Simulation summary

- Sr₂Pt₃O₈ (space group R3̄m): DFT (r2SCAN) bulk over shear modulus 3.08, longitudinal sound speed 4.78 km/s, transverse sound speed 2.28 km/s, mean sound speed 2.56 km/s, Debye temperature 314 K, minimum lattice thermal conductivity 0.88 W/(m K)
- Ag₂SiO₃ (space group P2₁2₁2₁): DFT (r2SCAN) mean Bader basin volume (Ag) 18.4 Å³, mean Bader basin volume (Si) 2.8 Å³, mean Bader basin volume (O) 13.6 Å³
- Co5Ir3 (space group Cmmm): DFT (r2SCAN) states at Fermi level with spin-orbit coupling 0.87 per eV per atom, cohesive energy with spin-orbit coupling 5.23 eV/atom
- SrAgZnF₆ (space group C2/c): r²SCAN and HSE06 static dielectric constant 9.4
- In₃Ga₂P₂Sb₃ (space group C2), biaxial ε∥ = +0.8%, (010) plane: MACE-MPA-0 (machine-learned potential) energy relative to the unstrained cell 0.707 meV/atom, mean in-plane stress, positive in tension 0.482 GPa
- Y₂Si₂O₇ (space group P2₁/m), T/K = 600: DFT (r2SCAN) frequency below which heat is carried (50%) 68 cm-1, frequency below which heat is carried (90%) 195 cm-1
- Y₃Ag₂Ga₉ (space group Immm): DFT (r2SCAN) shear modulus 37 GPa, Young's modulus 97 GPa
- wolframite NiWO₄: B3LYP computed band gap 4.15 eV; vs measured: band gap = 2.97 eV (wolframite)
- ScSeCl (space group F4̄3m): SevenNet-0+D3(BJ) (machine-learned potential) lowest optical phonon at the zone centre (negative if imaginary) 129.3 cm⁻¹
- KBiNiBr₆ (space group P312): hybrid DFT (HSE06) sizes of the largest moments within atomic spheres (Ni) 1.67 μB
- TiV5 (space group Cmmm): DFT-PBEsol (remark: without LO-TO splitting) highest zone-center phonon 269 cm⁻¹
- Mn2CuSb3 (space group P-4m2): DFT (r2SCAN) volume 19.3 Å³ per atom
- HgGe₂I₄ (space group R3̄m): r²SCAN+rVV10 electron effective mass 0.33 electron masses
- NiPdGe₂ (space group Pmc2₁): DFT (r2SCAN) formation energy -0.33 eV per atom
- cubic ZrN(100) with a hexagonal CrSb(101̄1) overlayer: r²SCAN+rVV10 work of separation 1.97 J/m², shortest distance across 2.00 Å, contact potential 1.48 eV
- FeMoO4 (space group P-421m): r²SCAN+U (remark: not an altermagnet) spin polarisation of a current along its best direction 0.00 %, largest altermagnetic splitting 0.00 eV, mean altermagnetic splitting 0.000 eV
- Na₂ScInO₄ (space group P2/m): DFT (r2SCAN) electron effective mass 0.38 electron masses
- NiPt₂Sn₈ (space group P1̄): DFT (r2SCAN) volume 23.2 Å³ per atom
- Ru9Ir5 (space group P3m1): r²SCAN+rVV10 density of states within about 0.4 eV of the Fermi level 0.839 states/eV per atom
- RbGaAl₂Cl₈ (space group R3̄): r²SCAN+rVV10 volume 27.8 Å³ per atom
- BiV₃O₉ (space group C222₁), electrons in the conduction band: HSE06 + SOC (remark: The electrons are so heavy that they may hop rather than move in bands, which the calculation assumes) Seebeck coefficient at 900 K (doping 1e+18 per cm³) -794 μV/K, Seebeck coefficient at 900 K (doping 1e+19 per cm³) -595 μV/K, Seebeck coefficient at 900 K (doping 1e+20 per cm³) -396 μV/K, Seebeck coefficient at 900 K (doping 1e+21 per cm³) -195 μV/K
- MoO₂ (space group R3m), T/K = 600: r²SCAN+U+rVV10 lattice thermal conductivity within one 100 nm grain (a) 47 W/(m K), lattice thermal conductivity within one 100 nm grain (b) 47 W/(m K), lattice thermal conductivity within one 100 nm grain (c) 1.2 W/(m K)
- EuCu₃Mn₄O₁₂ (space group Im3̄): r²SCAN+U bulk modulus 214 GPa
- Ra₃InS₄Cl (space group I4/mcm): r²SCAN+rVV10 energy above hull 0.0 meV/atom, cohesive energy 4.44 eV/atom, density 5.93 g/cm³, formation energy with spin-orbit coupling -2.074 eV/atom